DFT results

Mn2Co3Ge in R-3m by r2SCAN => unit-cell volume (hexagonal axes, Z = 3) 231.5 Å³
Ta3NbSiTe4 in Pbam by r²SCAN+rVV10 => unit cell volume (Z = 4) 945.0 Å³, volume per atom 26.25 Å³
Ta2Au in P4/nmm by PBEsol => volume of the unit cell 104.1 Å³, number of formula units Z 2
Li3MgSbO5 in P-1 by r2SCAN => cell volume V (20 atoms) 188.0 Å³, volume per atom 9.400 Å³